First-principles data

At the GFN1-xTB (tight binding) level, ZrS3 (P21/m) (remark: doubtful: it relaxed to a cell whose proportions differ from the given one's by over 8%) shows a cell volume of 151.5 Å³ and a number of formula units Z of 2.
According to r²SCAN, Hf₆C₄P (Cmcm) has a unit cell volume (Z = 4) of 623.9 Å³ and a volume per atom of 14.18 Å³.
According to r²SCAN, Ca5MnS6 (C2/m) has a unit-cell volume of 531.4 Å³ and a number of atoms in the cell of 24.
At the PBEsol level, the barium strontium zirconium oxide Ba₃Sr₃ZrO₈ (C2/m) shows a volume of the conventional unit cell (Z = 2) of 562.8 Å³.